Calculated properties

Within DFT (r2SCAN), orthorhombic niobium silicide NbSi (Pnma, orthorhombic) is found to have an elongation of the Wulff shape of 1.26, a flatness of the equilibrium crystal habit of 1.09, a relative area of the most exposed facet family in the Wulff construction of 44 %, a Wulff-averaged surface energy of 1.535 J/m^2, an energy of formation of a 5 nm nanocrystal of -0.394 eV per atom and a particle sphericity from the Wulff construction of 0.90. La6Ge2AsTe3 (C2/m) was studied in r²SCAN+rVV10, where its elongation of the Wulff shape equals 1.01, its flatness of the equilibrium crystal habit equals 1.001, its Wulff-averaged surface energy equals 0.72 J/m^2, its energy of formation of a 5 nm nanocrystal equals -1.432 eV per atom and its particle sphericity from the Wulff construction equals 0.81.